DFT results

Formula & Symmetry & System & Functional & Surface energy [J/m2] \\
\hline
valentinite (antimony trioxide) & - & (001) surface plane, 10.8 Å film & r2SCAN & 0.82 \\
perrierite-type Sr4Ti5Si4O22 & C2/m & (110) surface plane & r2SCAN & 1.20 \\
Li2Ta2TeO9 & R3c & (01-18) surface plane & r2SCAN & 1.30 \\
C9H7BrCuN3O2 & P-1 & (110) surface plane, CuH-terminated, with H beneath & r²SCAN+rVV10 & 0.17 \\